Simulation summary

- Se (elemental selenium) (No. 152): rev-vdW-DF2 wavenumber of the lowest-lying optical phonon at the Brillouin zone centre (negative if imaginary) 121.9 cm⁻¹, κl,avg (300 K) 2.908 W m-1 K-1, in-plane (⊥ c) lattice thermal conductivity at 300 K 1.735 W m-1 K-1, c-axis lattice thermal conductivity at 300 K 5.256 W m-1 K-1, isotropic average of the lattice thermal conductivity tensor at 300 K in the absence of isotopic disorder 2.967 W m-1 K-1; vs measured: thermal conductivity 2.04 W/(m K) (300 K), thermal conductivity 1.31 W/(m K) (gray, in the basal plane, 300 K), thermal conductivity 4.5 W/(m K) (along c, 300 K)
- ScRuCo₂C (No. 123), +1% biaxial strain in the (001) plane: DFT (PBEsol) wavenumber of the lowest-lying optical phonon at the Brillouin zone centre (negative if imaginary) 162.0 cm⁻¹
- CsMgTlF4 (I4mm): vdW-DF-cx wavenumber of the lowest-lying optical phonon at the Brillouin zone centre (negative if imaginary) 48.68 cm⁻¹
- TlZnF₃ (No. 221): DFT (r2SCAN) wavenumber of the lowest-lying optical phonon at the Brillouin zone centre (negative if imaginary) 80.40 cm⁻¹, κl,avg (300 K) 2.119 W m-1 K-1, isotropic average of the lattice thermal conductivity tensor at 300 K in the absence of isotopic disorder 2.127 W m-1 K-1